Task: estimate the DFT (r2SCAN) result for hexagonal SrMg2In3 in P63/mmc.
Answer: volumetric mass density 4.97 g/cc